Simulation summary

trigonal Pr2O3(0001) with a TiNb3O6(11-20) overlayer / r²SCAN+rVV10 / work per unit area to separate the interface into two free surfaces 1.27 J/m^2 / closest atomic contact across the interface 1.85 Å / interfacial dipole shift 1.30 eV
hexagonal BN(0001) with a Ti5Te4(110) overlayer, coincidence cell 2 / r²SCAN+rVV10 (remark: this method failed a lab check: work of separation) / work per unit area to separate the interface into two free surfaces 0.317 J/m^2
Cr(110) with a Li(110) overlayer / r²SCAN+rVV10 / work per unit area to separate the interface into two free surfaces 2.37 J/m^2 / closest atomic contact across the interface 2.78 Å / contact potential difference Φ(Li) − Φ(Cr) -1.43 eV
TiN(001) on MoN-ended MoN(11−20) (δ-MoN structure) / r²SCAN+rVV10 / reversible work per unit area to separate the interface into two free surfaces 3.21 J/m^2 / separation between the metal and substrate slabs 2.00 Å
Zr3GeO8(001) with a CdO(100) overlayer / r²SCAN+rVV10 / work per unit area to separate the interface into two free surfaces 0.983 J/m^2 / closest atomic contact across the interface 2.05 Å / interfacial dipole shift -1.28 eV
GaPO4(10-10) with a MgSiN2(010) overlayer / r²SCAN+rVV10 / work per unit area to separate the interface into two free surfaces 1.16 J/m^2 / closest atomic contact across the interface 1.77 Å / interfacial dipole shift 0.77 eV
orthorhombic SrZrO3(001) with a NaCl(100) overlayer, coincidence cell 4 / r²SCAN+rVV10 / work per unit area to separate the interface into two free surfaces 0.494 J/m^2 / closest atomic contact across the interface 2.21 Å / interfacial dipole shift -1.07 eV
Sr2Ta2O7(010) with a Hf5Te4(110) overlayer / r²SCAN+rVV10 (remark: this method failed a lab check: work of separation) / work per unit area to separate the interface into two free surfaces 0.75 J/m^2
film of Os(0001) on W-terminated WC(0001) (tungsten carbide type) / r²SCAN+rVV10 / reversible work per unit area to separate the interface into two free surfaces 6.19 J/m^2 / metal–substrate work of adhesion W_a (not exceeding 2σ_metal) 6.19 J/m^2 / equilibrium contact angle 45.7 degrees / separation between the metal and substrate slabs 2.27 Å
Fm-3m Rh(111) on F-43m AlAs(111)A / r²SCAN+rVV10 (remark: this method failed a lab check: work of separation) / work per unit area to separate the interface into two free surfaces 2.87 J/m^2
Au(111) with a FeAl6(111) overlayer / r²SCAN+rVV10 / work per unit area to separate the interface into two free surfaces 2.62 J/m^2 / closest atomic contact across the interface 2.45 Å / contact potential difference Φ(FeAl6) − Φ(Au) -0.880 eV
Ge(111) with a HfTe5(010) overlayer / r²SCAN+rVV10 (remark: this method failed a lab check: work of separation) / work per unit area to separate the interface into two free surfaces 0.578 J/m^2
Sb(0001) with a Ti2AlC(0001) overlayer / r²SCAN+rVV10 / work per unit area to separate the interface into two free surfaces 2.41 J/m^2 / closest atomic contact across the interface 2.69 Å / contact potential difference Φ(Ti2AlC) − Φ(Sb) 0.30 eV
film of Ir(001) on TiO2(100) (rutile structure) / r²SCAN+rVV10 (remark: this method failed a lab check: a work of adhesion's change between two substrates) / reversible work per unit area to separate the interface into two free surfaces 1.31 J/m^2 / metal–substrate work of adhesion W_a (not exceeding 2σ_metal) 1.31 J/m^2 / equilibrium contact angle 129 degrees
GaAs(110) with a ZnF2(100) overlayer / r²SCAN+rVV10 / work per unit area to separate the interface into two free surfaces 0.889 J/m^2 / closest atomic contact across the interface 1.91 Å / interfacial dipole shift 0.173 eV
film of Na(110) on N-terminated Ta2N(−12−11) (ε-Fe2N type) / r²SCAN+rVV10 / reversible work per unit area to separate the interface into two free surfaces 1.07 J/m^2 / metal–substrate work of adhesion W_a (not exceeding 2σ_metal) 0.526 J/m^2 / equilibrium contact angle 0 degrees / separation between the metal and substrate slabs 1.73 Å